Calculated properties

compound, symmetry, theory, unit cell volume (Z = 2) [Å³]
Hf2ZrTi3N6, C2/m, HSE03+SOC, 252.9